amorphous Sn54Al27Ga10In9 oxide by r²SCAN (remark: a learned potential made the glass) -> static relative permittivity 13.403